Computed values

r2SCAN gives Ba4Cd3O4S3 (P63mc) a cell volume V of 661.4 Å³ and a number of formula units Z of 2. r2SCAN gives triclinic Au2Rb2ICl5 (P1) a unit-cell volume (10 atoms) of 315.0 Å³ and a volume per atom of 31.50 Å³.